| compound | space group | system | theory | result |
|---|---|---|---|---|
| NaP7 | I41/acd, No. 142 | - | r2SCAN meta-GGA | electron effective mass mn* (density of states) 2.9 mₑ; effective density of states at the conduction band edge at room temperature 1.3e+20 per cm³; splitting between the lowest and second-lowest conduction bands 0.00 eV; effective mass of holes 3.0 mₑ; hole DOS effective mass 5.4 mₑ; effective density of states in the valence band at room temperature 3.2e+20 per cm³ |
| Hf3Ir | I-42m, No. 121 | treated as non-magnetic | r2SCAN+rVV10 | ρ 15.22 g cm⁻³; energy of cohesion 7.49 eV atom⁻¹; density of states at the Fermi level 1.004 per eV per atom |